Simulation summary

* LiLa2RuO6 (space group P21/c): r²SCAN O 2p electron count per atom (filled states) 4.8, O 2p-band center vs. VBM (occupied states) -2.63 eV